{"compound": "monoclinic C6H6CuN2O4", "space_group": "C2/c", "method": "r2SCAN+rVV10", "E_form [eV atom⁻¹]": -0.40}